Ba1 P3 Pt2 (P2<sub>1</sub>/c), at T = 600 K; DFT-r2SCAN; a-axis lattice thermal conductivity of a single 100 nm grain 1.1 W/(m·K); single-grain lattice thermal conductivity κ<sub>l</sub> (b axis, 100 nm grain) 1.2 W/(m·K); κ<sub>L</sub> along c in a single 100 nm grain 0.80 W/(m·K)
Sb1 Se3 Si1 (R-3), at T = 300 K; r2SCAN+rVV10; a-axis lattice thermal conductivity of a single 100 nm grain 1.7 W/(m·K); single-grain lattice thermal conductivity κ<sub>l</sub> (b axis, 100 nm grain) 1.7 W/(m·K); κ<sub>L</sub> along c in a single 100 nm grain 0.46 W/(m·K)
Cr1 Mn2 O4 (C2/c), at T = 600 K; r2SCAN+U; a-axis lattice thermal conductivity of a single 100 nm grain 5.6 W/(m·K); single-grain lattice thermal conductivity κ<sub>l</sub> (b axis, 100 nm grain) 5.9 W/(m·K); κ<sub>L</sub> along c in a single 100 nm grain 5.8 W/(m·K)
zinc hexafluorogermanate (ZnGeF<sub>6</sub>) (R-3), at T = 600 K; DFT-r2SCAN; a-axis lattice thermal conductivity of a single 100 nm grain 2.3 W/(m·K); single-grain lattice thermal conductivity κ<sub>l</sub> (b axis, 100 nm grain) 2.3 W/(m·K); κ<sub>L</sub> along c in a single 100 nm grain 3.0 W/(m·K)